DFT results

r2SCAN meta-GGA gives Mg2Zn in P-3 a total magnetic moment of 0.00 μB per formula unit. r2SCAN meta-GGA gives CaCO3 in Pnma a total magnetic moment of 0.00 μB per formula unit. r2SCAN meta-GGA predicts that Y2AlSi2 in Immm has a total magnetic moment of 0.00 μB per formula unit. HSE06 hybrid DFT gives cubic Mg2Ge a total magnetic moment of 0.00 μB per formula unit.